First-principles data

Co3Ge2 in R-3m by r2SCAN meta-GGA -> volume of the conventional unit cell (hexagonal axes) 389.4 Å³, number of atoms in the cell 30
BaSiF6 in R-3m by r2SCAN meta-GGA -> volume of the conventional unit cell (hexagonal axes) 313.4 Å³, number of formula units Z 3, volume per atom 13.06 Å³
Hf3Ti3CoSb2 in P-62m by optB88-vdW -> volume of the conventional unit cell 173.4 Å³, number of atoms in the cell 9, volume per atom 19.27 Å³
antifluorite sodium sulfide by DFT (PBEsol) -> volume of the conventional unit cell 275.4 Å³, number of atoms in the cell 12
orthorhombic InAlO₃ in Imma by r2SCAN meta-GGA -> volume of the conventional unit cell (Z = 4) 199.0 Å³
cubic Ti₃Tl in Pm3̄m by r2SCAN meta-GGA -> volume of the conventional unit cell 75.32 Å³, number of formula units Z 1
rhombohedral Bi₄TeSe₃ in R3̄m by GFN1-xTB (tight binding) -> volume of the conventional unit cell (hexagonal axes) 621.1 Å³, number of atoms in the cell 24
rhombohedral Eu₆SeO₁₂ in R3̄ by r2SCAN meta-GGA -> volume of the conventional unit cell (hexagonal axes, Z = 3) 796.9 Å³
tetragonal RbCd₂Bi₂ in I4/mmm by r2SCAN meta-GGA -> volume of the conventional unit cell (Z = 2) 338.6 Å³
tetragonal MnSn₂ (manganese distannide) in I4/mmm by DFT (PBEsol) (remark: not the ground state) -> volume of the conventional unit cell (6 atoms) 124.9 Å³
triclinic Zn₄Sn₂SiGeN₈ in P1 by DFT (PBEsol) -> volume of the conventional unit cell 192.5 Å³, number of formula units Z 1, volume per atom 12.03 Å³
rhombohedral CsTlF₂ in R3̄m by r2SCAN meta-GGA -> volume of the conventional unit cell (hexagonal axes) 290.6 Å³, number of formula units Z 3, volume per atom 24.22 Å³
tetragonal Ta₂MnCuPt₁₂ in I4/mmm by DFT (PBEsol) -> volume of the conventional unit cell 476.3 Å³, number of atoms in the cell 32, volume per atom 14.88 Å³
Mg2Sn2PAs3 in C2 by HSE06 hybrid DFT -> volume of the conventional unit cell 431.2 Å³, number of formula units Z 2
pyrochlore Ho₂Zr₂O₇ by r2SCAN meta-GGA -> volume of the conventional unit cell 1140 Å³, number of atoms in the cell 88, volume per atom 12.95 Å³
PbCdSnSe3 in Imm2 by DFT (PBEsol) -> volume of the conventional unit cell (12 atoms) 309.3 Å³
rhombohedral Ag₁₁Mg₁₁Fe₃AlO₃F₃₉ in R3 by r2SCAN meta-GGA -> volume of the conventional unit cell (hexagonal axes) 2458 Å³, number of formula units Z 3
La6Ru2PtCl3 in C2/m by r2SCAN+rVV10 -> volume of the conventional unit cell (Z = 2) 666.7 Å³
CdCu2O3 in P3m1 by DFT (PBE) -> volume of the conventional unit cell 79.76 Å³, number of formula units Z 1, volume per atom 13.29 Å³
RbBa4Sb3O in I4/mcm by r2SCAN+rVV10 -> volume of the conventional unit cell 1320 Å³, number of atoms in the cell 36
CoNi2Fe3 in P3m1 by EAM (force field) -> volume of the conventional unit cell (6 atoms) 68.96 Å³
tetragonal SrPd₂AsP in I4mm by DFT (PBE) -> volume of the conventional unit cell (10 atoms) 191.6 Å³, volume per atom 19.16 Å³
H2Hg2O3 in P-3m1 by DFT-LDA -> volume of the conventional unit cell 77.81 Å³, number of atoms in the cell 7
MgSeF in C2/m by r2SCAN meta-GGA -> volume of the conventional unit cell (12 atoms) 232.0 Å³, volume per atom 19.33 Å³